First-principles data

[r²SCAN] half-Heusler NiZrGe, temperature: 300, doping: 20: calculated CBM − VBM energy difference with spin-orbit interaction (negative for overlap) = 0.81 eV